{"compound": "Ag2CdSnSe4", "space_group": "I-42m", "system": "+4.5% equibiaxial strain in (110), other strain components zero", "method": "MS2", "calculated bandgap energy [eV]": 0.0}
{"compound": "anti-ThCr2Si2-type La2BiO2", "method": "r²SCAN", "K_0 [GPa]": 64}
{"compound": "Si", "space_group": "C2/m", "method": "r²SCAN", "formation energy relative to the convex hull [meV/atom]": 99, "E_coh [eV per atom]": 4.57, "density ρ [g/cc]": 2.16, "expt.": "Si (Fd-3m): cohesive energy 455.6 kJ/mol (298 K), density 2.33 g/cm³ (bulk)"}
{"compound": "Ba3ScRhO6", "space_group": "R-3c", "method": "r²SCAN", "elastic constant C11 [GPa]": 189, "elastic constant C12 [GPa]": 85.1, "elastic constant C13 [GPa]": 60.5, "elastic constant C33 [GPa]": 245, "elastic constant C44 [GPa]": 48.8, "elastic constant C14 [GPa]": 6.2}
{"compound": "SrMg5P4", "space_group": "P-3m1", "method": "HSE", "calculated direct band gap [eV]": 2.64, "calculated band gap with SOC [eV]": 1.90}
{"compound": "α-eucryptite (LiAlSiO4)", "method": "r²SCAN", "dE_g/dP [meV/GPa]": 37.8, "calculated band-gap deformation potential dE_g/d ln V [eV]": -3.73, "calculated rate of change of the minimum vertical gap with the natural logarithm of volume [eV]": -3.91, "bulk modulus under hydrostatic loading [GPa]": 98.8}
{"compound": "orthorhombic Ni2Ge", "method": "r²SCAN", "electron-phonon resistivity at 300 K [μΩ-cm]": 22}
{"compound": "EuRhIn", "space_group": "Pnma", "method": "r²SCAN", "EFG tensor eigenvalue V_zz for Eu [×10²¹ V/m²]": 6.06, "Eu-site field-gradient asymmetry parameter": 0.13, "abs(C_Q) for Eu [MHz]": 132, "frequency of the uppermost Eu NQR line [MHz]": 39.5, "EFG tensor eigenvalue V_zz for Rh [×10²¹ V/m²]": -5.46, "Rh-site field-gradient asymmetry parameter": 0.79}
{"compound": "LaAuSe", "space_group": "P4/nmm", "method": "r²SCAN+rVV10", "resistivity × MFP, worst axis [×10⁻¹⁶ Ω m²]": 185}
{"compound": "C6N6O3", "space_group": "P63/m", "method": "DFT-LDA", "volume per atom [A^3/atom]": 12}
{"compound": "MnNb3O6", "space_group": "C2/m", "method": "r²SCAN+U", "K_0 [GPa]": 194}
{"compound": "Ce3CI5", "space_group": "P-1", "method": "r²SCAN+U", "EFG tensor eigenvalue V_zz for C [×10²¹ V/m²]": -2.49, "C-site field-gradient asymmetry parameter": 0.04}
{"compound": "C15 ZrCo2", "system": "V_Co^{0} center, 24 atoms per supercell", "method": "r²SCAN", "DOS within ~0.4 eV of E_F [states/eV per atom]": 1.224}
{"compound": "P4/mmm FeNi(001)/Amm2 KNbO3(100) stack", "method": "r²SCAN+rVV10", "shortest nearest-neighbor distance across the interface [Å]": 1.90, "interface dipole potential step ΔV [eV]": 2.58}
{"compound": "PtAuF6", "space_group": "P-1", "method": "r²SCAN", "average Bader charge of Pt [e]": 2.04, "average Bader charge of Au [e]": 1.29, "average Bader charge of F [e]": -0.55}
{"compound": "Ca2Si", "space_group": "P63/mmc", "method": "r²SCAN", "ratio of absorption cross-section to particle volume for a small sphere suspended in water at wavelengths of 400 to 700 nm [μm²/μm³]": 14, "ratio of absorption cross-section to particle volume for a small sphere suspended in water at wavelengths of 700 to 1350 nm [μm²/μm³]": 1.9}